formula; symmetry; case; theory; remark; result
Sr2Ni3CuGe2; P3m1, No. 156; -; r2SCAN; -; "lightness in the CIE L*a*b* color space 73; CIE a* 3; b* (CIELAB color) 3; metric chroma C*ab 4"
Pt (111) (Fm-3m)/RbLaS2 (10-14) (R-3m), coincidence cell 4; -; -; r²SCAN+rVV10; this method failed a lab check: work of separation; work of separation per unit area 1.39 J/m2
c-In2O3; -; Ti_In-Sn_In complex; r2SCAN; -; Eb for Sn_In^{+} + Ti_In^{+} ⇌ (Sn_In–Ti_In)^{2+} (energy cost of separating the pair) -0.34 eV
MnV2(PO4)3; C2/c, No. 15; -; r²SCAN+U; -; "Mn local moment 4.34 μB; V local moment -1.19 μB"
Ca2Al4Si5O18; Cccm, No. 66; -; r2SCAN; -; mean atomic volume 14.4 Å3/atom
Y2LuAlO6; R-3, No. 148; -; PBEsol; doubtful; direction-averaged hole mass mh (harmonic mean) 1.590 m0
ordered In0.5Al0.5Se; I-42d, No. 122; at 2 GPa; PBEsol0; -; calculated VBM–CBM gap 2.17 eV
ordered KCuSe0.25S0.75; Imm2, No. 44; -; PBEsol; -; lowest ω_opt(Γ) (< 0 if imaginary) 58.24 1/cm
Na3La3UTe8; R-3m, No. 166; -; r²SCAN+rVV10; -; "E above hull 38 meV atom⁻¹; cohesive energy (E_coh) 4.29 eV atom⁻¹; calculated density 5.40 g/cm³; energy of formation including the spin-orbit interaction -1.484 eV atom⁻¹"
Bi4SnTe7; P-3m1; at 300 K; r²SCAN+rVV10; -; "lattice contribution to the thermal conductivity along a within one grain of size 100 nm 1.3 W/(m K); κL ∥ b (within one 100 nm grain) 1.3 W/(m K); lattice thermal conductivity along the c axis within a single 100 nm grain 0.37 W/(m K)"
Ni3Ge (100) (Pm-3m)/W5Si3 (100) (I4/mcm); -; -; r²SCAN+rVV10; -; "work of separation per unit area 5.14 J/m2; shortest interatomic distance across the interface 2.17 Å; CPD 0.673 eV"
KGa(SeO3)2; Pnma, No. 62; -; r²SCAN shifted to the HSE06 gap; -; "a-axis refractive index at 589 nm 1.85; index of refraction along b at a wavelength of 589 nm 1.88; real part of the refractive index for E ∥ c at 589 nm 1.78"
WS2 (0001) (P6_3/mmc)/ZrO2 (110) (P2_1/c); -; -; r²SCAN+rVV10 with HSE06 band edges; -; "Ev(WS2) - Ev(ZrO2) 1.31 eV; Ec(WS2) - Ec(ZrO2) -2.39 eV"
C3H5N3O8; Cmc2_1, No. 36; -; vdW-DF3-opt2; doubtful; CBM effective mass 6.45 m0
ErZnAsO; P4/nmm, No. 129; n-type carriers; r²SCAN + SOC; -; "thermoelectric power at 300 K and a carrier density of 1e+18 cm⁻³ -625 μV K⁻¹; thermoelectric power at 300 K and a carrier density of 1e+19 cm⁻³ -428 μV K⁻¹; thermoelectric power at 300 K and a carrier density of 1e+20 cm⁻³ -238 μV K⁻¹; thermoelectric power at 300 K and a carrier density of 1e+21 cm⁻³ -82 μV K⁻¹"
Ti3TaFe8; R3m, No. 160; -; r2SCAN; -; "free-carrier plasma frequency 3.55 eV; rms Fermi velocity ⟨v_F²⟩^(1/2) 3.23 ×10⁵ m/s; figure of merit ρ0λ 13.5 ×10⁻¹⁶ Ω m²; ħω_p,min 3.39 eV; ħω_p (max) 3.63 eV; figure of merit ρλ along the optimal transport axis 12.9 ×10⁻¹⁶ Ω m²"